Calculated properties

Within r2SCAN, Cs₆NiAs₂ (space group Cmcm) is found to have a cell volume (36 atoms) of 2595 Å³.
TiMo2NbO8 (space group Immm) was studied in optB88-vdW, where its cell volume (Z = 2) equals 271.6 Å³.
Within r2SCAN, Hf₅Ge₃Si (space group P6₃/mcm) is found to have a cell volume (Z = 2) of 326.5 Å³.
Within rev-vdW-DF2, C₂Cl₄N₃P (space group Cmcm) is found to have a cell volume (Z = 4) of 768.1 Å³.
Sn2PbSi5 (space group Cmm2) was studied in PET-OMat-S (machine-learned potential), where its cell volume equals 419.4 Å³ and its number of formula units Z equals 2.
GdNbS4 (space group C2/c) was studied in SevenNet-l3i5 (machine-learned potential), where its cell volume (Z = 4) equals 537.7 Å³.
Within MACE-MPA-0 (machine-learned potential), PbSiCSn (space group Pmn2₁) is found to have a cell volume (Z = 2) of 170.2 Å³.
MnCu₅ (space group P2/m) was studied in MACE-MPA-0 (machine-learned potential), where its cell volume (6 atoms) equals 74.64 Å³.
Within LDA, AgMo₃ (space group Pm3̄m) is found to have a cell volume of 60.04 Å³ and a number of atoms in the cell of 4.
Within HSEsol, Li₂CaGeO₄ (space group I4̄2m) is found to have a cell volume of 168.5 Å³ and a number of formula units Z of 2.
LiCuMgCrO₄ (space group P2/m) was studied in r²SCAN+U, where its cell volume (Z = 1) equals 73.84 Å³.
Within HSE06, TaWRhNi₅ (space group Amm2) is found to have a cell volume (Z = 2) of 194.7 Å³.
ordered ZrW₀.₅Mo₀.₅ (space group P4mm) was studied in PBEsol, where its cell volume equals 73.59 Å³ and its number of atoms in the cell equals 4.
L21 Ru₂CrAl was studied in r2SCAN, where its cell volume (Z = 4) equals 209.3 Å³.
Within r2SCAN, RuIr3Pt2Ni2Si8 (space group Cm) is found to have a cell volume of 422.2 Å³ and a number of formula units Z of 2.
Within r²SCAN+rVV10, RbGaS₂ (space group C2/c) is found to have a cell volume (Z = 16) of 1659 Å³.
Sr₂HfRuO₆ (space group I4/m) was studied in SevenNet-0 (machine-learned potential), where its cell volume (20 atoms) equals 264.6 Å³.
Within PET-MAD-S 1.6 (machine-learned potential), TlReS₄ (space group I4₁/amd) is found to have a cell volume of 711.3 Å³ and a number of atoms in the cell of 24.
Within r2SCAN, BaZn2PF3 (space group P4mm) is found to have a cell volume (7 atoms) of 121.5 Å³ and a volume per atom of 17.35 Å³.
Within MACE-MPA-0 (machine-learned potential), ordered Ga₀.₅In₀.₅P₀.₂₅Sb₀.₇₅ (space group R3m) is found to have a cell volume (hexagonal axes) of 737.8 Å³ and a number of atoms in the cell of 24.
Rb₂Au₂I₃Cl₃ (space group P1) was studied in r2SCAN, where its cell volume equals 361.3 Å³, its number of formula units Z equals 1 and its volume per atom equals 36.13 Å³.
Within r²SCAN+rVV10, Zr₂MnFeIr₂Al₂ (space group P4̄m2) (remark: doubtful) is found to have a cell volume of 124.1 Å³ and a number of formula units Z of 1.
Within PBEsol, ordered Hg₀.₂₅Cd₀.₇₅S₀.₅Te₀.₅ (space group P3m1) is found to have a cell volume (8 atoms) of 235.9 Å³.
NbSe₂ (space group P6₃/mmc) was studied in SCAN+rVV10, where its cell volume (6 atoms) equals 144.8 Å³.
SrNi₇Al₈ (space group P6₃/mmc) was studied in r2SCAN, where its cell volume (32 atoms) equals 451.8 Å³ and its volume per atom equals 14.12 Å³.
K₃SiF₇ (space group P4/mbm) was studied in r²SCAN+rVV10, where its cell volume (22 atoms) equals 312.4 Å³.
BaCaNiSbO6 (space group F-43m) was studied in HSE06, where its cell volume equals 483.5 Å³, its number of formula units Z equals 4 and its volume per atom equals 12.09 Å³.
MgCdZnHgTe₄ (space group Aem2) was studied in r2SCAN, where its cell volume equals 1060 Å³ and its number of formula units Z equals 4.
Within PBEsol, CrB-type NiB is found to have a cell volume (8 atoms) of 62.72 Å³.
Within HSEsol, Ni₂CuAl₄ (space group C2/m) is found to have a cell volume (14 atoms) of 186.8 Å³ and a volume per atom of 13.35 Å³.
Within PET-OMat-S (machine-learned potential), YAuGa (space group P63/mmc) is found to have a cell volume of 126.6 Å³, a number of formula units Z of 2 and a volume per atom of 21.11 Å³.
Within r²SCAN+rVV10, Nb₄Co₃ (space group P6/mmm) is found to have a cell volume (Z = 1) of 100.1 Å³ and a volume per atom of 14.30 Å³.